Computed values

LDA gives Hf2ZrTaN4 (Pmm2) a density of states within about 0.2 eV of the Fermi level of 0.352 states/eV per atom.

HSE06 gives Tb₇NiI₁₂ (No. 148) (remark: 4f levels left out) a calculated band gap of 0.29 eV.

r2SCAN+rVV10 predicts that Ca(SH)2 (P-3m1) has an energy above hull of 51 meV/atom, a cohesive energy of 3.66 eV/atom and a density of 1.86 g/cm³.

r2SCAN+rVV10 predicts that molybdenum(100) (Im3̄m) on a gadolinium indate (101̄0) (P6₃cm) substrate (remark: this method failed a lab check: work of separation) has a work of separation of 2.56 J/m².

r2SCAN gives Ba₂Sr₂Au (No. 123) a bulk modulus of 17 GPa.

PBEsol+SOC gives UCu₂Ge₂ (No. 129) a density of states within about 0.2 eV of the Fermi level of 1.410 states/eV per atom, a largest spin moment on one atom of 1.746 μB and a largest orbital moment on one atom, in size of 2.712 μB. Experimentally, UCu2Ge2 (ThCr2Si2 type, I4/mmm) has an ordered moment of 1.6 μB (for U).

r2SCAN predicts that PdAu₅Zn₄ (No. 123) has a permittivity at 633 nm (ε1) of -16 and a permittivity at 633 nm (ε2) of 11.

r2SCAN predicts that Ti₆TaRu₅ (No. 71) has a shear modulus of 89.3 GPa, a Young's modulus of 235 GPa, a Poisson ratio of 0.31, a density of 9.08 g/cm³, a hydrostatic bulk modulus of 211 GPa and a universal anisotropy index of 0.19.

the RPA on the bulk modulus (on r2SCAN's orbitals) predicts that orthorhombic perovskite calcium titanate has a bulk modulus by the RPA of 191 GPa. When it is measured, the bulk modulus is 177 GPa (perovskite, adiabatic aggregate value).

r2SCAN predicts that Zr₅FeRh₂ (No. 55) has an electrons per atom (filled shells, Zr 4d) of 3.0, a band centre from the Fermi level (filled shells, Zr 4d) of -2.12 eV, an electrons per atom (filled shells, Fe 3d) of 7.0, a band centre from the Fermi level (filled shells, Fe 3d) of -1.96 eV, an electrons per atom (filled shells, Rh 4d) of 8.3 and a band centre from the Fermi level (filled shells, Rh 4d) of -2.89 eV.

r2SCAN+rVV10 predicts that rhodium(100) (Fm3̄m) on a Cu₂CdSnTe₄(001) (I4̄2m) substrate has a shortest distance across of 2.55 Å and an interface dipole of 0.44 eV.

r2SCAN+rVV10 shifted to the HSE06 gap predicts that Sb₄Se₃S₃ (No. 11) has a refractive index at 589 nm (nearly perpendicular to the ab plane) of 3.89, a refractive index at 589 nm (at 5° from a) of 4.72 and a refractive index at 589 nm (along b) of 4.90.